Computed values

DFT-r2SCAN run on Sc2Cr4Si5 in Ibam finished: product of resistivity and electron mean free path along the least favourable axis = 66.1 ×10⁻¹⁶ Ω m²